At the DFT-PBEsol level, Sr2HfNbO6 [I4/m] shows a conventional cell volume (20 atoms) of 263.6 Å³.